crystal; symmetry; system; functional; result
film of NdHg(100) on NbAs(001); -; -; r²SCAN+rVV10; shortest nearest-neighbor distance across the interface 3.07 Å
KV(CO3)2; P-1; -; r²SCAN+U shifted to the HSE06 gap; "refractive index n for 589 nm light polarised at 33° to the c axis 1.56; principal refractive index at 589 nm (26° from b) 1.77; refractive index at 589 nm in a direction 6° from the a axis 1.83"
GeSiTe3; P-31m; -; r²SCAN+rVV10; first-step gravimetric O2 capacity 6.6 %
GdSbI6; C2; -; r²SCAN+rVV10; "hole effective mass at 5° from the normal to the bc plane 0.83 m0; effective hole mass along a direction tilted 5° from the c axis 1.6 m0; hole eff. mass (b direction) 2.0 m0"
SrAlGaB2O7; R3; +1.5% biaxial strain in the (0001) plane; HSE06; volume 15 Å3/atom
P63/mmc Lu(0001) on Fm-3m Au(111), fit 2; -; -; r²SCAN+rVV10; "work of separation 3.63 J/m²; shortest nearest-neighbor distance across the interface 2.72 Å; CPD -1.28 eV"
hafnium nitride (Hf4N5); I4/m; -; r²SCAN; "reflection dip wavelength λ_dip 720 nm; reflectance R(λ_dip) 9 %"
Tl2PtBr2Cl2; Pmm2; -; r²SCAN+rVV10; "modulus of elasticity in shear 9.2 GPa; Young's modulus E 23.9 GPa; Poisson ratio (ν) 0.29; ρ_calc 6.32 g/cc; bulk modulus −V(∂P/∂V) 19.2 GPa; universal anisotropy 0.28"
(10-1)-oriented RbScAl4CTeSe5 surface; Cm; -; r²SCAN; E_surf 0.6 J/m²
rubidium vanadium sulfide (RbV5S8); Cm; -; r²SCAN; "vibrational free energy F_vib at T = 50 K 43 meV per atom; vibrational free energy F_vib at T = 100 K 40 meV per atom; vibrational free energy F_vib at T = 200 K 27 meV per atom; vibrational free energy F_vib at T = 298 K 5 meV per atom; vibrational free energy F_vib at T = 600 K -106 meV per atom; vibrational free energy F_vib at T = 1000 K -311 meV per atom"
HgOS; P1; -; HSE06; theoretical band gap 2.8 eV
iron nickel arsenide (FeNiAs4); P2/m; -; r²SCAN; K_0 127 GPa